Computed values

With r2SCAN, we obtain for tetragonal scheelite BiVO4 (space group I4_1/a) a ratio of bulk modulus to shear modulus of 2.98, a speed of longitudinal sound waves of 5.35 km s⁻¹, a S-wave velocity V_S of 2.58 km s⁻¹, an average sound speed v_avg of 2.90 km s⁻¹, a T_D of 370 K and a minimum lattice contribution to the thermal conductivity of 1.1 W m⁻¹ K⁻¹.
Calculations on Ru2HfSi (space group Fm-3m) with r2SCAN yield a ratio of bulk modulus to shear modulus of 2.02, a speed of longitudinal sound waves of 5.92 km s⁻¹, a S-wave velocity V_S of 3.23 km s⁻¹, an average sound speed v_avg of 3.60 km s⁻¹, a T_D of 440 K and a minimum lattice contribution to the thermal conductivity of 1.2 W m⁻¹ K⁻¹.